{"formula": "Mn6Co5Ru", "sg": "Immm", "xc": "r²SCAN", "energy above the convex hull [meV/atom]": 85, "cohesive energy E_c [eV atom⁻¹]": 4.21, "density of states at the Fermi energy [per eV per atom]": 0.84, "unenhanced Sommerfeld coefficient γ [mJ/(mol K²)]": 23.8, "mass density [g/cm3]": 8.48}
{"formula": "Y3Mg9Ag2", "sg": "Immm, no. 71", "xc": "r²SCAN", "energy above the convex hull [meV/atom]": 65, "cohesive energy E_c [eV atom⁻¹]": 2.49, "density of states at the Fermi energy [per eV per atom]": 0.65, "unenhanced Sommerfeld coefficient γ [mJ/(mol K²)]": 21.6, "mass density [g/cm3]": 3.49}
{"formula": "Ni5Zn", "sg": "Pmmn, no. 59", "xc": "r²SCAN", "energy above the convex hull [meV/atom]": 26, "cohesive energy E_c [eV atom⁻¹]": 4.18, "density of states at the Fermi energy [per eV per atom]": 0.94, "unenhanced Sommerfeld coefficient γ [mJ/(mol K²)]": 13.26, "mass density [g/cm3]": 9.17}
{"formula": "Cu4Au3Al", "sg": "P4/mmm, no. 123", "xc": "r²SCAN", "energy above the convex hull [meV/atom]": 30, "cohesive energy E_c [eV atom⁻¹]": 3.80, "density of states at the Fermi energy [per eV per atom]": 0.27, "unenhanced Sommerfeld coefficient γ [mJ/(mol K²)]": 5.20, "mass density [g/cm3]": 12.86, "DFT+SOC formation energy [eV atom⁻¹]": -0.131}